MnMoTeBr₃ (space group Cmc2₁, No. 36) by r2SCAN+U+rVV10 -> magnetic moment 0.00 μB per formula unit
HfFeSn (space group F-43m, No. 216) by r2SCAN meta-GGA -> magnetic moment 1.82 μB per formula unit
CsNaCoI₄ (space group P2₁, No. 4) by r2SCAN+rVV10 -> total spin moment per formula unit 0.00 μB
CdGa₂S₄ (space group I-42m, No. 121) by r2SCAN+rVV10 -> total spin moment per formula unit 0.00 μB
Fe4Co3Ni (space group I4/mmm) by LDA (VWN) (remark: another spin order may be lower) -> total magnetic moment 16.76 μB per formula unit
Mg2TiRu2 (space group I4/mmm) by DFT (PBEsol) -> total magnetic moment per formula unit 0.00 μB
Th₃Ta₂N₇ (space group I4/mmm, No. 139) by r2SCAN meta-GGA -> magnetic moment per formula unit 0.00 μB
Au₃Ru₂O₆ (space group C2/m, No. 12) by r2SCAN meta-GGA -> total spin moment 0.00 μB/formula unit
UO2Cl (space group Cmmm) by r2SCAN+rVV10 -> total magnetic moment 0.00 μB per formula unit
Cs₃Fe₂F₇ (space group I4/mmm, No. 139) by PBE+U -> net moment 0.00 μB/formula unit
CuMn₂O₅ (space group P-1, No. 2) by r2SCAN+U -> magnetic moment 5.00 μB per formula unit
Ag₂UO₂(PO₄)₂ (space group C2/m, No. 12) by r2SCAN meta-GGA -> magnetic moment 0.00 μB per formula unit
BaSrLaRuO6 (space group R3) by PBE0 (remark: not the ground state) -> magnetic moment 3.0 μB/formula unit
Ba₂Cu₃O₄Cl₂ (space group I4/mmm, No. 139) by r2SCAN+U -> net magnetic moment 1.00 μB per formula unit
Tl₃Bi₂O₄Cl₃ (space group P4/mmm, No. 123) by r2SCAN+rVV10 -> M_tot 0.00 μB per formula unit
Ti3VO8 (space group C2/m) by HSE06+D3(BJ)-ATM (remark: another spin order may be lower) -> magnetic moment per formula unit 1.00 μB